First-principles data

r2SCAN with the RPA's correction run on NiCrO4 in Cmcm, neutral O vacancy finished: V_O formation energy (RPA-corrected) = 3.40 eV